Calculated properties

r2SCAN+rVV10 predicts that MnNb2S6 (C2/m) has a heat capacity at 50 K and constant volume of 32.4 J/(mol K), a heat capacity at 100 K and constant volume of 93.6 J/(mol K), a heat capacity at 200 K and constant volume of 169.2 J/(mol K), a heat capacity at 298 K and constant volume of 196.2 J/(mol K), a heat capacity at 600 K and constant volume of 216.9 J/(mol K) and a heat capacity at 1000 K and constant volume of 221.4 J/(mol K).

DFT (r2SCAN) gives AlHoO3 perovskite a heat capacity at 50 K and constant volume of 11.0 J/(mol K), a heat capacity at 100 K and constant volume of 29.5 J/(mol K), a heat capacity at 200 K and constant volume of 67.0 J/(mol K), a heat capacity at 298 K and constant volume of 90.0 J/(mol K), a heat capacity at 600 K and constant volume of 114.0 J/(mol K) and a heat capacity at 1000 K and constant volume of 120.5 J/(mol K).

r2SCAN+rVV10 gives ScYSe3 (R3) a heat capacity at 50 K and constant volume of 40.5 J/(mol K), a heat capacity at 100 K and constant volume of 84.5 J/(mol K), a heat capacity at 200 K and constant volume of 112.0 J/(mol K), a heat capacity at 298 K and constant volume of 118.5 J/(mol K), a heat capacity at 600 K and constant volume of 123.0 J/(mol K) and a heat capacity at 1000 K and constant volume of 124.0 J/(mol K).

DFT (r2SCAN) gives IrNa2Cs2O4 (C2/m) a heat capacity at 50 K and constant volume of 66.6 J/(mol K), a heat capacity at 100 K and constant volume of 121.5 J/(mol K), a heat capacity at 200 K and constant volume of 171.9 J/(mol K), a heat capacity at 298 K and constant volume of 194.4 J/(mol K), a heat capacity at 600 K and constant volume of 215.1 J/(mol K) and a heat capacity at 1000 K and constant volume of 221.4 J/(mol K).

r2SCAN+rVV10 gives CdI2-type SiS2 a heat capacity at 50 K and constant volume of 5.7 J/(mol K), a heat capacity at 100 K and constant volume of 23.1 J/(mol K), a heat capacity at 200 K and constant volume of 50.4 J/(mol K), a heat capacity at 298 K and constant volume of 61.8 J/(mol K), a heat capacity at 600 K and constant volume of 71.1 J/(mol K) and a heat capacity at 1000 K and constant volume of 73.5 J/(mol K). In the lab, SiS2 (Ibam) shows a heat capacity of 77.5 J/(mol K) (298 K).

DFT (r2SCAN) predicts that Tl2Te3O7 (P-1) has a heat capacity at 50 K and constant volume of 90 J/(mol K), a heat capacity at 100 K and constant volume of 149 J/(mol K), a heat capacity at 200 K and constant volume of 214 J/(mol K), a heat capacity at 298 K and constant volume of 247 J/(mol K), a heat capacity at 600 K and constant volume of 282 J/(mol K) and a heat capacity at 1000 K and constant volume of 293 J/(mol K).

DFT (r2SCAN) gives Os2GdCP (Cmcm) a heat capacity at 50 K and constant volume of 31.0 J/(mol K), a heat capacity at 100 K and constant volume of 63.0 J/(mol K), a heat capacity at 200 K and constant volume of 93.0 J/(mol K), a heat capacity at 298 K and constant volume of 106.0 J/(mol K), a heat capacity at 600 K and constant volume of 118.5 J/(mol K) and a heat capacity at 1000 K and constant volume of 122.5 J/(mol K).

r2SCAN+rVV10 gives K3BS3 (P21/c) a heat capacity at 50 K and constant volume of 58.1 J/(mol K), a heat capacity at 100 K and constant volume of 105.0 J/(mol K), a heat capacity at 200 K and constant volume of 137.9 J/(mol K), a heat capacity at 298 K and constant volume of 151.9 J/(mol K), a heat capacity at 600 K and constant volume of 167.3 J/(mol K) and a heat capacity at 1000 K and constant volume of 171.5 J/(mol K).

DFT (r2SCAN) gives Sm2SiO4Se (Pbcm) a heat capacity at 50 K and constant volume of 33.6 J/(mol K), a heat capacity at 100 K and constant volume of 76.0 J/(mol K), a heat capacity at 200 K and constant volume of 124.8 J/(mol K), a heat capacity at 298 K and constant volume of 151.2 J/(mol K), a heat capacity at 600 K and constant volume of 182.4 J/(mol K) and a heat capacity at 1000 K and constant volume of 192.8 J/(mol K).

r2SCAN+rVV10 predicts that ordered ZrSe1.5S1.5 (Pm) has a heat capacity at 50 K and constant volume of 24.0 J/(mol K), a heat capacity at 100 K and constant volume of 56.4 J/(mol K), a heat capacity at 200 K and constant volume of 82.8 J/(mol K), a heat capacity at 298 K and constant volume of 91.2 J/(mol K), a heat capacity at 600 K and constant volume of 97.6 J/(mol K) and a heat capacity at 1000 K and constant volume of 98.8 J/(mol K).

DFT (r2SCAN) predicts that α-Hf2O9P2 has a heat capacity at 50 K and constant volume of 34 J/(mol K), a heat capacity at 100 K and constant volume of 90 J/(mol K), a heat capacity at 200 K and constant volume of 166 J/(mol K), a heat capacity at 298 K and constant volume of 213 J/(mol K), a heat capacity at 600 K and constant volume of 281 J/(mol K) and a heat capacity at 1000 K and constant volume of 307 J/(mol K).

DFT (r2SCAN) predicts that alpha-cristobalite GeO2 has a heat capacity at 50 K and constant volume of 9.9 J/(mol K), a heat capacity at 100 K and constant volume of 23.4 J/(mol K), a heat capacity at 200 K and constant volume of 41.1 J/(mol K), a heat capacity at 298 K and constant volume of 52.2 J/(mol K), a heat capacity at 600 K and constant volume of 66.6 J/(mol K) and a heat capacity at 1000 K and constant volume of 71.7 J/(mol K). Experiment gives GeO2 (hexagonal, P3121) a heat capacity of 52.1 J/(mol K).

DFT (r2SCAN) gives EuAl3(BO3)4 (C2) a heat capacity at 50 K and constant volume of 24 J/(mol K), a heat capacity at 100 K and constant volume of 82 J/(mol K), a heat capacity at 200 K and constant volume of 208 J/(mol K), a heat capacity at 298 K and constant volume of 292 J/(mol K), a heat capacity at 600 K and constant volume of 414 J/(mol K) and a heat capacity at 1000 K and constant volume of 462 J/(mol K).

DFT (r2SCAN) gives Cu3Ho2RbS5 (Cmcm) a heat capacity at 50 K and constant volume of 96 J/(mol K), a heat capacity at 100 K and constant volume of 175 J/(mol K), a heat capacity at 200 K and constant volume of 238 J/(mol K), a heat capacity at 298 K and constant volume of 256 J/(mol K), a heat capacity at 600 K and constant volume of 270 J/(mol K) and a heat capacity at 1000 K and constant volume of 273 J/(mol K).

r2SCAN+rVV10 predicts that Rb2Pt3S4 (Fmmm) has a heat capacity at 50 K and constant volume of 85.5 J/(mol K), a heat capacity at 100 K and constant volume of 138.6 J/(mol K), a heat capacity at 200 K and constant volume of 189.9 J/(mol K), a heat capacity at 298 K and constant volume of 207.0 J/(mol K), a heat capacity at 600 K and constant volume of 219.6 J/(mol K) and a heat capacity at 1000 K and constant volume of 223.2 J/(mol K).

r2SCAN+U gives UGeO4 (I41/a) a heat capacity at 50 K and constant volume of 18.0 J/(mol K), a heat capacity at 100 K and constant volume of 48.6 J/(mol K), a heat capacity at 200 K and constant volume of 90.6 J/(mol K), a heat capacity at 298 K and constant volume of 113.4 J/(mol K), a heat capacity at 600 K and constant volume of 138.0 J/(mol K) and a heat capacity at 1000 K and constant volume of 145.2 J/(mol K).